DFT results

PdCoIn4 [No. 123]
functional: GGA-PBEsol
mean density of states in a window of roughly ±0.4 eV centred on EF: 0.605 states/eV per atom
polycrystalline shear modulus in the Voigt-Reuss-Hill approximation: 33.73 GPa
Hill Young's modulus EH: 90.60 GPa
elastic stiffness coefficient c11: 138.5 GPa
elastic stiffness coefficient c12: 74.87 GPa
elastic stiffness coefficient c13: 74.67 GPa

C7F5N [No. 7]
functional: HSEsol
theoretical band gap: 4.83 eV